Calculated properties

Compound; Symmetry; Functional; Result
monoclinic Ca₂Cu₂Ga₃; C2/m, monoclinic; r²SCAN; "ΔE_hull 61 meV per atom; E_coh 3.30 eV atom⁻¹; DOS at the Fermi level 0.36 per eV per atom; unrenormalized Sommerfeld coefficient γ_0 5.88 mJ/(mol K²); theoretical density 5.19 g cm⁻³"
ZrCo2Si2; I4/mmm; r²SCAN; "ΔE_hull 0.0 meV per atom; E_coh 5.64 eV atom⁻¹; DOS at the Fermi level 0.41 per eV per atom; unrenormalized Sommerfeld coefficient γ_0 4.90 mJ/(mol K²); theoretical density 6.63 g cm⁻³"
SrIn3Sn; Cmcm; r²SCAN; "ΔE_hull 46 meV per atom; E_coh 2.80 eV atom⁻¹; DOS at the Fermi level 0.29 per eV per atom; unrenormalized Sommerfeld coefficient γ_0 3.40 mJ/(mol K²); theoretical density 6.04 g cm⁻³; formation enthalpy with spin-orbit coupling -0.355 eV atom⁻¹"
monoclinic Y₆P₂NS₃; C2/m, monoclinic; r²SCAN; "ΔE_hull 55 meV per atom; E_coh 5.84 eV atom⁻¹; DOS at the Fermi level 0.30 per eV per atom; unrenormalized Sommerfeld coefficient γ_0 8.5 mJ/(mol K²); theoretical density 4.71 g cm⁻³"